formula  symmetry  functional  result
monoclinic La$_6$GeAs$_2$Se$_3$  C2/m, No. 12  r2SCAN+rVV10  11 component of the elastic stiffness tensor in Voigt notation 158 GPa; 12 component of the elastic stiffness tensor in Voigt notation 24.2 GPa; 13 component of the elastic stiffness tensor in Voigt notation 28.5 GPa; 22 component of the elastic stiffness tensor in Voigt notation 125 GPa; 23 component of the elastic stiffness tensor in Voigt notation 65.9 GPa; 33 component of the elastic stiffness tensor in Voigt notation 117 GPa
Ni20Sn3B6  Fm-3m  r²SCAN  11 component of the elastic stiffness tensor in Voigt notation 329 GPa; 12 component of the elastic stiffness tensor in Voigt notation 181 GPa; 44 component of the elastic stiffness tensor in Voigt notation 87.5 GPa
tetragonal Ba$_2$SrSn$_2$O$_7$  I4/mmm, No. 139  r²SCAN  11 component of the elastic stiffness tensor in Voigt notation 241 GPa; 12 component of the elastic stiffness tensor in Voigt notation 69.7 GPa; 13 component of the elastic stiffness tensor in Voigt notation 75.0 GPa; 33 component of the elastic stiffness tensor in Voigt notation 224 GPa; 44 component of the elastic stiffness tensor in Voigt notation 55.3 GPa; 66 component of the elastic stiffness tensor in Voigt notation 79.4 GPa
monoclinic NaFe$_3$(PO$_4$)$_3$  C2/c, No. 15  r2SCAN+U  46 component of the elastic stiffness tensor in Voigt notation 2.8 GPa
CaMg14Ga  Amm2  r²SCAN  44 component of the elastic stiffness tensor in Voigt notation 7.6 GPa; 55 component of the elastic stiffness tensor in Voigt notation 18.3 GPa; 66 component of the elastic stiffness tensor in Voigt notation 13.6 GPa
monoclinic RhPdGa$_2$  C2/m, No. 12  r²SCAN  44 component of the elastic stiffness tensor in Voigt notation 69.6 GPa; 55 component of the elastic stiffness tensor in Voigt notation 50.5 GPa; 66 component of the elastic stiffness tensor in Voigt notation 43.9 GPa; 15 component of the elastic stiffness tensor in Voigt notation -17.2 GPa; 25 component of the elastic stiffness tensor in Voigt notation 22.7 GPa; 35 component of the elastic stiffness tensor in Voigt notation -24.1 GPa
TaNbNi4Ir2  Amm2  r²SCAN  44 component of the elastic stiffness tensor in Voigt notation 127 GPa; 55 component of the elastic stiffness tensor in Voigt notation 82.1 GPa; 66 component of the elastic stiffness tensor in Voigt notation 97.6 GPa
rhombohedral ordered Ba$_{0.8}$Sr$_{0.2}$Te  R$\bar{3}$m, No. 166  r2SCAN+rVV10  11 component of the elastic stiffness tensor in Voigt notation 57.2 GPa; 12 component of the elastic stiffness tensor in Voigt notation 17.1 GPa; 13 component of the elastic stiffness tensor in Voigt notation 24.9 GPa; 33 component of the elastic stiffness tensor in Voigt notation 50.2 GPa; 44 component of the elastic stiffness tensor in Voigt notation 28.1 GPa; 14 component of the elastic stiffness tensor in Voigt notation 10.9 GPa